Calculated properties

Calculations on Tl$_{2}$Ba$_{2}$O$_{5}$ [Ima2] with DFT-r2SCAN yield a density of 7.72 g/cc, an energy relative to competing phases of -16 meV atom⁻¹, a cohesive energy of 4.26 eV atom⁻¹ and a D(E$_{F}$) of 0.05 per eV per atom.
Calculations on CdCN$_{2}$ [P6$_{3}$/mmc] with r²SCAN+rVV10 yield a density of 4.85 g/cc and a cohesive energy of 4.70 eV atom⁻¹.
With r²SCAN+D4, we obtain for AlOCl [Pmmn] a density of 2.93 g/cc and an energy relative to competing phases of 6 meV atom⁻¹. Measurements on it find a density of 2.6 g/cm³ (powder, X-ray density, X-ray diffraction).
With r²SCAN+rVV10, we obtain for RbVCl$_{6}$ [R$\bar{3}$] a density of 2.91 g/cc, an energy relative to competing phases of 22 meV atom⁻¹ and a cohesive energy of 3.27 eV atom⁻¹.
With DFT-PBEsol, we obtain for RuOsSi$_{2}$ [P4/mmm] a density of 11.52 g/cc, an average nearest-neighbor distance of 2.534 Å, an avg. distance from Os to its 8 NNs of 2.534 Å and an avg. distance from Ru to its 8 NNs of 2.534 Å.
Calculations on Mo₂RbBr₄Cl₃ [C2, monoclinic] with r²SCAN+rVV10 yield a density of 4.27 g/cc, an energy relative to competing phases of 29 meV atom⁻¹ and a cohesive energy of 3.49 eV atom⁻¹.
Calculations on Cs$_{2}$Co$_{2}$O$_{5}$ [P6$_{3}$] with r²SCAN+U yield a density of 3.70 g/cc and an energy relative to competing phases of 105 meV atom⁻¹.
With DFT-r2SCAN, we obtain for Nd$_{2}$Ti$_{2}$O$_{5}$Se$_{2}$ [I4/mmm] a density of 5.67 g/cc and an energy relative to competing phases of 10 meV atom⁻¹.
With DFT-r2SCAN, we obtain for hexagonal MnNiGe a density of 7.92 g/cc, a cohesive energy of 4.21 eV atom⁻¹ and a D(E$_{F}$) of 0.47 per eV per atom.
Calculations on CsV$_{3}$SnSb$_{4}$ [P6/mmm] with r²SCAN+rVV10 yield a density of 6.12 g/cc, a cohesive energy of 3.70 eV atom⁻¹ and a D(E$_{F}$) of 0.36 per eV per atom.
Calculations on LiMgCl$_{3}$ [R3] with r²SCAN+rVV10 yield a density of 2.28 g/cc, an energy relative to competing phases of 9 meV atom⁻¹ and a cohesive energy of 3.65 eV atom⁻¹.
With rev-vdW-DF2, we obtain for HgIBr [Cmc2$_{1}$] a density of 6.23 g/cc.
With DFT-PBEsol, we obtain for Pt$_{3}$Ga$_{5}$As [I$\bar{4}$m2] a density of 10.59 g/cc and a D(E$_{F}$) of 0.33 per eV per atom.
Calculations on NaLuSi$_{2}$O$_{4}$(OH)$_{4}$ [I$\bar{4}$] with r²SCAN+rVV10 yield a density of 4.47 g/cc, an energy relative to competing phases of 39 meV atom⁻¹ and a cohesive energy of 5.33 eV atom⁻¹.
With r²SCAN+U, we obtain for PrMn2Sb3O12 [P3] a density of 5.90 g/cc and an energy relative to competing phases of 25 meV atom⁻¹.
Calculations on K2PdBi2 [Cmmm] with DFT-r2SCAN yield a density of 5.98 g/cc, an energy relative to competing phases of 104 meV atom⁻¹, a cohesive energy of 2.44 eV atom⁻¹ and a D(E$_{F}$) of 0.48 per eV per atom.
With DFT-PBE, we obtain for MnFePt$_{2}$ [P4/mmm] a density of 14.55 g/cc, an energy relative to competing phases of 13 meV atom⁻¹, a cohesive energy of 5.31 eV atom⁻¹ and a D(E$_{F}$) of 0.55 per eV per atom.
With r²SCAN+rVV10, we obtain for MoVSeS₃ [P3m1, trigonal] a density of 4.81 g/cc, an energy relative to competing phases of 25 meV atom⁻¹ and a cohesive energy of 4.78 eV atom⁻¹.
Calculations on Gd$_{2}$Sb [I4/mmm] with DFT-PBE yield a density of 8.27 g/cc, an energy relative to competing phases of 9 meV atom⁻¹, a cohesive energy of 4.20 eV atom⁻¹ and a D(E$_{F}$) of 1.36 per eV per atom.
Calculations on TlTaS$_{3}$ [Cmc2$_{1}$] with DFT-r2SCAN yield a density of 5.79 g/cc, an energy relative to competing phases of 40 meV atom⁻¹ and a cohesive energy of 4.68 eV atom⁻¹.
Calculations on LiMgPdSn-type MnCoNiGa with DFT-r2SCAN yield a density of 8.51 g/cc, an energy relative to competing phases of -63 meV atom⁻¹, a cohesive energy of 4.23 eV atom⁻¹ and a D(E$_{F}$) of 0.24 per eV per atom.
Calculations on TiRuO$_{4}$ [Cmmm] with DFT-r2SCAN yield a density of 5.59 g/cc, an energy relative to competing phases of 62 meV atom⁻¹, a cohesive energy of 5.92 eV atom⁻¹ and a D(E$_{F}$) of 0.10 per eV per atom.
With DFT-PBEsol, we obtain for Nb a density of 8.842 g/cc, an average nearest-neighbor distance of 2.830 Å, an a of 3.268 Å and a mean bond length between the Nb site and its 8 nearest neighbours of 2.830 Å. Measurements on it find a density of 8.57 g/cm³ (cubic, 298 K) and a = 3.307 Å (bcc).
Calculations on LiSc(CN2)2 [P2/m] with DFT-PBEsol yield a density of 2.45 g/cc.
With DFT-PBE, we obtain for TiW4 [I4/mmm] a density of 16.19 g/cc, a cohesive energy of 7.83 eV atom⁻¹ and a D(E$_{F}$) of 0.50 per eV per atom.
Calculations on CH$_{3}$Cl [Cmc2$_{1}$] with r²SCAN+D4 yield a density of 1.45 g/cc and an energy relative to competing phases of 68 meV atom⁻¹.
Calculations on BaSnI$_{4}$ [C2/m] with r²SCAN+rVV10 yield a density of 4.64 g/cc, an energy relative to competing phases of 61 meV atom⁻¹ and a cohesive energy of 3.17 eV atom⁻¹.
Calculations on AcPdAu [P6$_{3}$/mmc] with DFT-r2SCAN yield a density of 11.57 g/cc, an energy relative to competing phases of -8 meV atom⁻¹, a cohesive energy of 4.57 eV atom⁻¹ and a D(E$_{F}$) of 0.51 per eV per atom.
With DFT-r2SCAN, we obtain for Fe$_{4}$Pt [R$\bar{3}$m] a density of 10.91 g/cc, an energy relative to competing phases of 8 meV atom⁻¹, a cohesive energy of 5.04 eV atom⁻¹ and a D(E$_{F}$) of 0.49 per eV per atom.
With r²SCAN+rVV10, we obtain for MgIn$_{2}$Po$_{4}$ [I$\bar{4}$] a density of 6.85 g/cc, an energy relative to competing phases of -15 meV atom⁻¹ and a cohesive energy of 2.82 eV atom⁻¹.
With DFT-r2SCAN, we obtain for Co3Fe3O8 [R-3m] a density of 5.48 g/cc, an energy relative to competing phases of 40 meV atom⁻¹, a cohesive energy of 5.10 eV atom⁻¹ and a D(E$_{F}$) of 0.13 per eV per atom.
Calculations on Ti$_{2}$FeCu [Fm$\bar{3}$m] with DFT-PBE yield a density of 6.52 g/cc, an energy relative to competing phases of 88 meV atom⁻¹, a cohesive energy of 4.95 eV atom⁻¹ and a D(E$_{F}$) of 0.78 per eV per atom.